First-principles data

crystal & symmetry & case & theory & Seebeck coefficient at 300 K (doping 1e+18 per cm³) [μV/K] & Seebeck coefficient at 300 K (doping 1e+19 per cm³) [μV/K] & Seebeck coefficient at 300 K (doping 1e+20 per cm³) [μV/K] & Seebeck coefficient at 300 K (doping 1e+21 per cm³) [μV/K] \\
\hline
SnMgSr & Pnma, #62 & conduction electrons & HSE06 with spin–orbit coupling & -26 & -68 & -105 & -38 \\